{"formula": "Ti8NiAu3", "sg": "P4/mmm", "xc": "r²SCAN", "conventional cell volume [Å³]": 196.2, "number of atoms in the cell": 12, "volume per atom [Å³]": 16.35}
{"formula": "ordered Mg0.5Zn0.5Sc", "sg": "Fm-3m, #225", "xc": "MS-PBEl", "conventional cell volume [Å³]": 336.1, "number of atoms in the cell": 16}